Calculated properties

Q: What does r2SCAN give for Zr₃O (R-3c)?
A: The B0 is 140 GPa.